crystal  symmetry  case  method  remark  result
quartz (silica)  #154  Mg–Cu complex (Mg_Si–Cuᵢ)  r2SCAN  Mg_Si–Cu_i can rearrange into a lower defect; the host may rearrange around Mg_Si(0)  binding energy ((Mg_Si–Cuᵢ)•• from Mg_Si× + Cuᵢ••, energy released on pairing) 2.28 eV
monoclinic zirconia  #14  Ti–vacancy complex (Ti_Zr–V_Zr)  HSE06  Ti_Zr–v_Zr can rearrange into a lower defect; v_Zr can rearrange into a lower defect  binding energy ((Ti_Zr–V_Zr)′′′′ from Ti_Zr× + V_Zr′′′′, energy released on pairing) 0.60 eV
zinc-blende gallium arsenide  -  Sn–H complex (Sn_Ga–Hᵢ)  HSE06  -  binding energy (p-type limit, E_F = E_v, energy released on pairing) -0.36 eV; binding energy (E_F = E_v + E_g/2, energy released on pairing) 0.11 eV; binding energy (n-type limit, E_F = E_c, energy released on pairing) 0.58 eV; binding energy (neutral defects, energy released on pairing) 1.46 eV
bixbyite indium oxide  #206  Ge–Ti complex (Ge_In–Ti_In)  r2SCAN  -  binding energy ((Ge_In–Ti_In)•• from Ge_In• + Ti_In•, energy released on pairing) -0.36 eV